## Zr$_2$ON$_2$ (space group P1)
r2SCAN results
modulus of elasticity in shear: 99.5 GPa
Young's modulus: 258 GPa
Poisson's ratio ν: 0.30
calculated density: 5.76 g/cc
modulus of hydrostatic compression: 211 GPa
A^U: 0.03